{"formula": "TlGeO3", "sg": "Pm-3m", "xc": "r2SCAN+rVV10", "a-axis plasma frequency [eV]": 4.45, "intraband plasma frequency for b-axis polarisation [eV]": 4.45, "c-axis plasma frequency [eV]": 4.45, "plasma frequency maximized over polarization directions [eV]": 4.45}